DFT results

the interface between Nb5Si3 and Si(100), with interfacial Mo was studied in r2SCAN, where its interfacial energy γ equals 1.34 J/m2.
Within r2SCAN, the interface between PdSi and Si(111), with interfacial S is found to have an interfacial energy γ of 0.48 J/m2.
the interface between NiAs and 4H-SiC(0001) was studied in r2SCAN, where its interfacial energy γ equals 1.31 J/m2.
ZrNi on AlN(10-10) was studied in r2SCAN, where its interfacial energy γ equals 1.48 J/m2.
Within r2SCAN, the interface between W and Ge(110) is found to have an interfacial energy γ of 1.94 J/m2.
Ru2B3 on AlAs(001) was studied in r2SCAN, where its interfacial energy γ equals 1.49 J/m2.
the interface between Ca5Si3 and c-BN(110) was studied in r2SCAN, where its interfacial energy γ equals 2.19 J/m2.
Within r2SCAN, the interface between Nb3Os and Si(111) is found to have an interfacial energy γ of 0.03 J/m2.
TiGe2 on ZnTe(001) was studied in r2SCAN, where its interfacial energy γ equals 0.98 J/m2.
Er3Si5 on 3C-SiC(001) was studied in r2SCAN, where its interfacial energy γ equals 1.82 J/m2.
Within r2SCAN, Re3B on Ge(111) is found to have an interfacial energy γ of 1.44 J/m2.
Within r2SCAN, the interface between Zr5Ge3 and GaP(110) is found to have an interfacial energy γ of 0.21 J/m2.